Calculations on LaCoN (P42/mmc) (double counting: following, bands: pbesol, kelvin: 600) with PBEsol+DMFT at 600 K, paramagnetic yield a DMFT gap in the paramagnetic phase of 0.0 eV, a mass enhancement m*/m from DFT+DMFT of 2.22, a DMFT electronic specific heat coefficient per formula unit of 19.9 mJ/(mol K²), a largest long-time local moment (z component, paramagnetic DMFT) of 0.74 Bohr magnetons and a highest DMFT-calculated instantaneous local moment along the quantization axis of 1.61 Bohr magnetons.

With r2SCAN+DMFT at 600 K, paramagnetic, we obtain for Nb2VO3 (P4mm) (double counting: following, bands: r2scan, kelvin: 600) a DMFT gap in the paramagnetic phase of 0.0 eV, a DMFT persistent local moment of 1.69 Bohr magnetons and an instantaneous local moment from dynamical mean-field theory of 2.27 Bohr magnetons.

Calculations on orthorhombic Nb2S4Ti (Pnnm) (double counting: fixed, bands: pbesol, kelvin: 600) with PBEsol+DMFT at 600 K with a fixed double counting, paramagnetic yield a DMFT gap in the paramagnetic phase of 0.0 eV, a mass enhancement m*/m from DFT+DMFT of 1.85, a DMFT electronic specific heat coefficient per formula unit of 9.1 mJ/(mol K²), a largest long-time local moment (z component, paramagnetic DMFT) of 0.78 Bohr magnetons and a highest DMFT-calculated instantaneous local moment along the quantization axis of 1.72 Bohr magnetons.

With r2SCAN+DMFT at 600 K with a fixed double counting, paramagnetic, we obtain for trigonal Co4PtRh5 (P-3m1) a DMFT gap in the paramagnetic phase of 0.0 eV, a highest DMFT-calculated instantaneous local moment along the quantization axis of 1.68 Bohr magnetons and a largest long-time local moment (z component, paramagnetic DMFT) of 1.00 Bohr magnetons.

Calculations on CaCo3Si2 (Imma) (u: 7.9, double counting: fixed, bands: r2scan, kelvin: 600) with r2SCAN+DMFT at 600 K with U = 7.9 eV and a fixed double counting, paramagnetic yield a DMFT gap in the paramagnetic phase of 0.0 eV, a mass enhancement m*/m from DFT+DMFT of 1.38, a DMFT electronic specific heat coefficient per formula unit of 10.7 mJ/(mol K²), a largest long-time local moment (z component, paramagnetic DMFT) of 0.20 Bohr magnetons and a highest DMFT-calculated instantaneous local moment along the quantization axis of 1.31 Bohr magnetons.

Calculations on Cr5S8 (C2/m) with PBEsol+DMFT at 600 K with a fixed double counting, paramagnetic yield a DMFT gap in the paramagnetic phase of 0.0 eV, a highest DMFT-calculated instantaneous local moment along the quantization axis of 3.23 Bohr magnetons and a largest long-time local moment (z component, paramagnetic DMFT) of 2.95 Bohr magnetons.